Simulation summary

| Formula | Space group | Case | Functional | Result |
|---|---|---|---|---|
| W2Ag3Na3O6F6 | R-3, no. 148 | hydrogen in an interstitial position (H_i) | r2SCAN with HSE06 band edges | ZPL (h⁺ capture at q = -1) 2.35 eV; reorganization energy for hole capture by the q = -1 defect 1.21 eV; PL peak position for radiative hole capture by the -1 charge state 1.15 eV; PL FWHM (300 K, hole capture, initial charge -1) 0.62 eV |
| Ca3PbO5 | P-43m | - | HSE06 | computed energy band gap 1.64 eV |